Q: What does r2SCAN give for Ti4CoBi2 [No. 140]?
A: The volume of the conventional unit cell is 542.6 Å³, the number of formula units Z is 4 and the volume per atom is 19.38 Å³.

Q: What does r2SCAN give for Mn2FeGe5 [P-4n2]?
A: The volume of the conventional unit cell (32 atoms) is 463.0 Å³ and the volume per atom is 14.47 Å³.

Q: What does HSE06 give for MgSiAsP [I212121]?
A: The volume of the conventional unit cell (Z = 4) is 353.0 Å³.

Q: What does GFN1-xTB (tight binding) give for SiGeC2 [No. 187] (remark: doubtful: it relaxed to a cell whose proportions differ from the given one's by over 8%)?
A: The volume of the conventional unit cell is 72.99 Å³ and the number of formula units Z is 1.